DFT results

Q: What does r2SCAN give for Zn5IrSc6 in Cmmm?
A: The ħω_p (intraband, unscreened) is 3.42 eV, the minimum unscreened ħω_p over polarizations is 3.06 eV, the lowest bulk plasmon energy is 13.64 eV, the solar absorptance α_s (opaque) is 47 %, the luminous transmittance of a 10 nm thick film is 30 % and the hyperbolic bandwidth is 0.00 eV.

Task: estimate the r2SCAN result for Y4AuGa3 in Pmm2.
Answer: ħω_p (intraband, unscreened) 2.74 eV, minimum unscreened ħω_p over polarizations 1.55 eV, lowest bulk plasmon energy 13.31 eV, LSPR quality factor −ε′/ε″ (λ = 633 nm) 0.14, solar absorptance α_s (opaque) 46 % and luminous transmittance of a 10 nm thick film 38 %

Task: estimate the r2SCAN result for Rh3Pt3Sn2 in Pmmm.
Answer: ħω_p (intraband, unscreened) 3.67 eV, minimum unscreened ħω_p over polarizations 3.47 eV, lowest bulk plasmon energy 19.94 eV, LSPR quality factor −ε′/ε″ (λ = 633 nm) 0.04, solar absorptance α_s (opaque) 39 % and luminous transmittance of a 10 nm thick film 13 %

Q: What does r2SCAN give for Ag8Se in I4/mmm?
A: The ħω_p (intraband, unscreened) is 4.01 eV, the LSPR quality factor −ε′/ε″ (λ = 633 nm) is 0.45, the solar absorptance α_s (opaque) is 36 %, the luminous transmittance of a 10 nm thick film is 28 %, the hyperbolic bandwidth is 0.00 eV and the mean imaginary dielectric constant ε₂ due to interband transitions at wavelengths of 800 to 2500 nm is 42.

Task: estimate the r2SCAN result for Sn4Ir2Ni in R-3m.
Answer: ħω_p (intraband, unscreened) 5.14 eV, minimum unscreened ħω_p over polarizations 2.73 eV, lowest bulk plasmon energy 15.72 eV, LSPR quality factor −ε′/ε″ (λ = 633 nm) 0.02, solar absorptance α_s (opaque) 41 % and luminous transmittance of a 10 nm thick film 28 %

Q: What does r2SCAN give for Ir2Ta5Ti in P-4m2?
A: The ħω_p (intraband, unscreened) is 3.88 eV, the minimum unscreened ħω_p over polarizations is 3.78 eV, the lowest bulk plasmon energy is 23.29 eV, the solar absorptance α_s (opaque) is 37 %, the luminous transmittance of a 10 nm thick film is 11 % and the hyperbolic bandwidth is 0.00 eV.

Q: What does r2SCAN give for Y3Rh4B4C3 in I4/mmm?
A: The ħω_p (intraband, unscreened) is 4.64 eV, the minimum unscreened ħω_p over polarizations is 3.22 eV, the lowest bulk plasmon energy is 14.59 eV, the solar absorptance α_s (opaque) is 44 %, the luminous transmittance of a 10 nm thick film is 31 % and the hyperbolic bandwidth is 0.00 eV.

Task: estimate the r²SCAN+rVV10 result for Rb3Sb2OCl10 in I4/mmm.
Answer: ħω_p (intraband, unscreened) 1.26 eV, solar absorptance α_s (opaque) 89 %, luminous transmittance of a 10 nm thick film 96 %, hyperbolic bandwidth 0.00 eV and mean imaginary dielectric constant ε₂ due to interband transitions at wavelengths of 800 to 2500 nm 1.2